[r²SCAN] Ag2 B2 S3 Se1 (space group C2, monoclinic): heat capacity at constant volume (50 K) = 49.6 J/(mol K), heat capacity at constant volume (100 K) = 89.6 J/(mol K), heat capacity at constant volume (200 K) = 139.2 J/(mol K), heat capacity at constant volume (298 K) = 164.0 J/(mol K), heat capacity at constant volume (600 K) = 188.8 J/(mol K), heat capacity at constant volume (1000 K) = 195.2 J/(mol K)
[r²SCAN] Cu2 F6 Mg1 (space group Pnnm, orthorhombic): heat capacity at constant volume (50 K) = 30.6 J/(mol K), heat capacity at constant volume (100 K) = 86.4 J/(mol K), heat capacity at constant volume (200 K) = 157.5 J/(mol K), heat capacity at constant volume (298 K) = 188.1 J/(mol K), heat capacity at constant volume (600 K) = 214.2 J/(mol K), heat capacity at constant volume (1000 K) = 220.5 J/(mol K)
[r2SCAN+U] BaSrFe4O8 (space group P-31m): heat capacity at constant volume (50 K) = 66 J/(mol K), heat capacity at constant volume (100 K) = 141 J/(mol K), heat capacity at constant volume (200 K) = 230 J/(mol K), heat capacity at constant volume (298 K) = 276 J/(mol K), heat capacity at constant volume (600 K) = 326 J/(mol K), heat capacity at constant volume (1000 K) = 340 J/(mol K)
[r²SCAN] Ba2 Ca1 O6 Pd3 (space group Fmmm, orthorhombic): heat capacity at constant volume (50 K) = 61 J/(mol K), heat capacity at constant volume (100 K) = 124 J/(mol K), heat capacity at constant volume (200 K) = 208 J/(mol K), heat capacity at constant volume (298 K) = 248 J/(mol K), heat capacity at constant volume (600 K) = 284 J/(mol K), heat capacity at constant volume (1000 K) = 294 J/(mol K)
[r²SCAN] Nd4 S12 Si3 (space group R3c, rhombohedral): heat capacity at constant volume (50 K) = 110 J/(mol K), heat capacity at constant volume (100 K) = 238 J/(mol K), heat capacity at constant volume (200 K) = 363 J/(mol K), heat capacity at constant volume (298 K) = 414 J/(mol K), heat capacity at constant volume (600 K) = 456 J/(mol K), heat capacity at constant volume (1000 K) = 467 J/(mol K)
[r²SCAN] T′-La2CuO4: heat capacity at constant volume (50 K) = 25.9 J/(mol K), heat capacity at constant volume (100 K) = 72.1 J/(mol K), heat capacity at constant volume (200 K) = 126.7 J/(mol K), heat capacity at constant volume (298 K) = 149.1 J/(mol K), heat capacity at constant volume (600 K) = 167.3 J/(mol K), heat capacity at constant volume (1000 K) = 172.2 J/(mol K)
[r²SCAN] Ga1 Na3 S3 (space group P21/c, monoclinic): heat capacity at constant volume (50 K) = 51.8 J/(mol K), heat capacity at constant volume (100 K) = 107.8 J/(mol K), heat capacity at constant volume (200 K) = 149.1 J/(mol K), heat capacity at constant volume (298 K) = 161.7 J/(mol K), heat capacity at constant volume (600 K) = 171.5 J/(mol K), heat capacity at constant volume (1000 K) = 173.6 J/(mol K)
[r2SCAN+U] perovskite KNiF3 (space group Pm-3m, cubic): heat capacity at constant volume (50 K) = 22.0 J/(mol K), heat capacity at constant volume (100 K) = 60.5 J/(mol K), heat capacity at constant volume (200 K) = 97.0 J/(mol K), heat capacity at constant volume (298 K) = 110.0 J/(mol K), heat capacity at constant volume (600 K) = 120.5 J/(mol K), heat capacity at constant volume (1000 K) = 123.0 J/(mol K) [expt.: heat capacity 114.2 J/(mol K) (cubic perovskite, 298 K)]